At the HSE06 level, MgCdSi2P4 (I-4) shows a theoretical E$_{gap}$ of 2.11 eV.